Simulation summary

crystal; space group; case; theory; remark; surface energy σ [J m-2]
α-WB (100); -; thickness t = 7.8 Å; r2SCAN+SOC; doubtful: it includes the strain energy of another functional's geometry; 3.8
PON9; P21/c; (11-1) surface; r2SCAN+rVV10; -; 0.1
Ba₂Se₃ (001); P1̄; thickness t = 19.5 Å; HSE06; -; 0.2
B2 ScRh; Pm-3m; (211) surface; r2SCAN; -; 2.0
Al2S3; P321; (0001) surface; r2SCAN+rVV10; -; 0.1
In₂Fe₈Si (201̄); C2/m; -; r2SCAN; -; 1.6
tri-α-PbO2-type Ta₂ZnO₆ (001); -; terminated by 2 O over O; r2SCAN; -; 1.3
Nb₂TaB₂ (211); P4/mbm; -; r2SCAN; -; 3.3
SnCuSb (112̄0); P3m1; thickness t = 4.0 Å; SevenNet-l3i5 (machine-learned potential); -; 0.2
Ba8Pb2Sn3Sb3O24; Pm-3m; (210) surface; r2SCAN; -; 1.0
CoLaGe₃ (100); I4mm; thickness t = 4.3 Å; r2SCAN; -; 1.1
Mg₂CaN₂ (101̄1); P3̄m1; -; r2SCAN; -; 1.0
Rb2NbO3F; I4mm; (100) surface, 10.0 Å film; SevenNet-0 (machine-learned potential); -; 0.5
HfTi2Ni2; C2/m; (001) surface, no spin; r2SCAN; -; 1.9
Sr₃GeO₅ (102); P4/ncc; -; r2SCAN; -; 0.9
PtTi₂ (110); Fd3̄m; -; r2SCAN; -; 2.2
V₃Te₄ (001); C2/m; terminated by Te over VTe; r2SCAN; -; 0.2
LaPd2Sn2; C2/m; (100) surface, 8.4 Å film; vdW-DF-C09; -; 1.3
Ba₃Si₆O₁₂N₂ (0001); P3̄; terminated by a half-occupied layer of Ba over Ba and 3 O; r2SCAN; -; 0.9
Ta₈La₇SbO₈N₁₆ (001); P1; -; r2SCAN; perhaps lowered by a distortion; 1.5
In₂Ir₃Zr₂ (0001); R3̄m; -; r2SCAN; -; 0.8
CuZr₂Sb₃ (001); P4̄m2; -; r2SCAN+rVV10; -; 0.9
ordered Ta₀.₅Nb₀.₅N (112̄0); P6̄m2; thickness t = 4.4 Å; PBEsol; -; 3.4
chromatite (CrCaO₄); -; (310) slab, nonmagnetic calculation; r2SCAN; -; 0.5